{"compound": "Ti6C5", "space_group": "C2/m", "method": "DFT-r2SCAN", "unit cell volume (Z = 2) [Å³]": 244.3, "volume per atom [Å³]": 11.10}
{"compound": "Cu3GePd4", "space_group": "I4/mmm", "method": "DFT-r2SCAN", "volume of the unit cell [Å³]": 216.4, "number of formula units Z": 2, "volume per atom [Å³]": 13.52}
{"compound": "CGe2Si2", "space_group": "Imm2", "method": "DFT-PBEsol", "conventional cell volume [Å³]": 334.3, "number of atoms in the cell": 20}
{"compound": "Al2Cr", "space_group": "P6/mmm", "method": "OFR2", "conventional cell volume (Z = 1) [Å³]": 40.15}
{"compound": "Ca2PaRh2", "space_group": "C2/c", "method": "DFT-r2SCAN", "unit cell volume (Z = 4) [Å³]": 502.2, "volume per atom [Å³]": 25.11}
{"compound": "LiO4PtRb3", "space_group": "C2/c", "method": "DFT-r2SCAN", "conventional cell volume [Å³]": 647.3, "number of formula units Z": 4, "volume per atom [Å³]": 17.98}
{"compound": "BiSe2SiY4", "space_group": "P2/m", "method": "r²SCAN+rVV10", "conventional cell volume [Å³]": 208.5, "number of formula units Z": 1}
{"compound": "CaN2", "space_group": "I4/mmm", "method": "r²SCAN+rVV10", "cell volume (Z = 2) [Å³]": 75.44}